First-principles data

1. cubic perovskite LiSrH3: DFT (r2SCAN) volume 11 Å³/atom
2. Sr4AlNbO8 in P21/c, Ti_Nb center: hybrid DFT (HSE06) transition level above valence band (+1/-1) 1.20 eV, transition level below conduction band (+1/-1) 3.40 eV
3. CsRbAlF6 in P3m1: DFT (r2SCAN) colour CIELAB (L*) 24, colour CIELAB (a*) -17, colour CIELAB (b*) 1, colour CIELAB (C*) 17
4. amorphous La2Si2O7, C on O's site, mean over sites: hybrid DFT (HSE06) (remark: this method missed its lab check; a learned potential made the glass) vertical level above valence band (charge +2 to +1) 4.22 eV, vertical level below conduction band (charge +2 to +1) 1.60 eV, vertical level above valence band (charge +1 to +2) 0.70 eV, vertical level below conduction band (charge +1 to +2) 5.13 eV, vertical level above valence band (charge +1 to 0) 4.62 eV, vertical level below conduction band (charge +1 to 0) 1.21 eV
5. KNaZn3O4 in Cm: DFT-PBEsol (remark: without LO-TO splitting) highest zone-center phonon 630 cm-1
6. Np(IO3)4 in P42/n: r2SCAN+rVV10 other spins edge below the valence band top 1.26 eV, other spins edge above the conduction band bottom 0.89 eV
7. Eu(HF2)2 in Fddd: DFT (r2SCAN) mean Bader charge (Eu) 1.73 e, mean Bader charge (H) 0.74 e, mean Bader charge (F) -0.80 e
8. Hf5Si4 in P63/mcm: DFT (r2SCAN) interband ε2 (0.5 eV) 47, interband ε2 (0.75 eV) 31, interband ε2 (1 eV) 26, interband ε2 (1.25 eV) 23, interband ε2 (1.5 eV) 22, interband ε2 (2 eV) 22